DFT results

| compound | symmetry | case | theory | result |
|---|---|---|---|---|
| Ag2CdSnS4 | Pc | substitutional Cr on the Sn site (Cr(Sn)) | HSE06 hybrid DFT | (0/-) defect level above the top of the valence band 1.12 eV; (0/-) defect level below the bottom of the conduction band 0.46 eV |
| AlGa3N4 (010) [wurtzite (11-20)] on top of tantalum(V) nitride (110) | - | - | r2SCAN+rVV10 | ideal work of separation (W_sep) 1.78 J/m^2; shortest nearest-neighbour distance across the interface 1.87 Å; dipole potential step across the interface 0.37 eV |
| RbC6O2Br4 | P2_12_12_1 | - | r2SCAN shifted to the HSE06 gap | absorption coefficient at 589 nm from direct transitions 0.00 per μm |
| Rb2FeF4 | I4/mmm | - | HSE06 hybrid DFT | heat of formation -2.8 eV/atom |